DFT results

Formula & Symmetry & Theory & Result \\
\hline
GdVO₄ & I4₁/amd, no. 141 & DFT (r2SCAN) & thermal-conductivity-weighted median phonon mean free path at room temperature from r2SCAN BTE calculations 38.3 nm; four-phonon contribution to the total scattering rate of heat-carrying phonons at room temperature (BTE, r2SCAN) 6.0 %; lattice thermal conductivity enhancement on isotopic purification at room temperature (r2SCAN) 0.43 % \\
La4Pt2I3 & P-3m1 & r²SCAN+rVV10 & thermal-conductivity-weighted median phonon mean free path at room temperature from r2SCAN BTE calculations 9.5 nm; four-phonon contribution to the total scattering rate of heat-carrying phonons at room temperature (BTE, r2SCAN) 9.6 % \\